Computed values

crystal & symmetry & method & result \\
\hline
C4SiTa2Zr & P3m1 & HISS & cell volume V (Z = 1) 107.6 Å³ \\
GeS4Te4V4 & F-43m & DFT-r2SCAN & cell volume V (Z = 4) 1250 Å³ \\
S4Te2Zr3 & P-3m1 & rVV10 & cell volume (9 atoms) 232.1 Å³ \\
intermetallic MgNi4Ga3 & R-3m & DFT-PBEsol & unit cell volume (hexagonal axes) 294.7 Å³; number of formula units Z 3 \\
Nb4ZnInC2 & P-6m2 & DFT-r2SCAN & cell volume 121.5 Å³; number of atoms in the cell 8; volume per atom 15.19 Å³ \\
CaCuSi3 (calcium copper silicide) & I4mm & DFT-PBEsol & unit cell volume (10 atoms) 165.5 Å³; volume per atom 16.55 Å³ \\
Zr2TaVN2 (zirconium tantalum vanadium nitride) & P4mm & PET-OMat-S (machine-learned potential) & unit cell volume (Z = 1) 82.14 Å³ \\
ZrAl3-type Pd3Tl & I4/mmm & DFT-PBEsol & conventional cell volume 257.9 Å³; number of atoms in the cell 16; volume per atom 16.12 Å³ \\
B10CaO19Pr2 & C2 & DFT-r2SCAN & cell volume (64 atoms) 652.8 Å³; volume per atom 10.20 Å³ \\
HfNi6Ge6 (hafnium nickel germanide) & P6/mmm & DFT-PBEsol & unit cell volume 169.9 Å³; number of atoms in the cell 13 \\
AgInSe2 (silver indium selenide) & I4/mcm & DFT-r2SCAN & unit cell volume 381.4 Å³; number of formula units Z 4; volume per atom 23.84 Å³ \\
Ca8O24SiTi7 & P-1 & B3LYP & cell volume (40 atoms) 443.2 Å³ \\
Ca8Fe5Al3O20 & P1 & r2SCAN+U & unit cell volume (36 atoms) 427.0 Å³ \\
AgCuS4SnZn & I-4 & B3PW91 & unit cell volume (16 atoms) 348.0 Å³ \\
beta′-AgMg & - & rVV10 & cell volume 37.22 Å³; number of formula units Z 1 \\
Ti3Co2Ni2Si5 (titanium cobalt nickel silicide) & Pmm2 & DFT-PBE & cell volume V 170.0 Å³; number of formula units Z 1 \\
double perovskite Cl6Cs2CuSb & - & GAM & unit cell volume (Z = 4) 1209 Å³ \\
B2 AgY & - & LAK & conventional cell volume (Z = 1) 51.00 Å³ \\
B2N3Sb & P63/m & rVV10 & unit cell volume (Z = 2) 143.6 Å³; volume per atom 11.97 Å³ \\
intermetallic ZrNiBi & F-43m & DFT (LDA) & unit cell volume (Z = 4) 233.1 Å³ \\
As2O5 & P21/c & r2SCAN+rVV10 & unit cell volume 623.8 Å³; number of atoms in the cell 56 \\
intermetallic Fe2Ni3Al & Cmcm & DFT-r2SCAN & unit-cell volume (Z = 4) 273.1 Å³ \\
Co2Pd & P-3m1 & DFT-r2SCAN & conventional cell volume 36.96 Å³; number of atoms in the cell 3 \\
alpha-MoNa2O4 & - & r2SCAN+D4 & unit cell volume 737.5 Å³; number of atoms in the cell 56; volume per atom 13.17 Å³ \\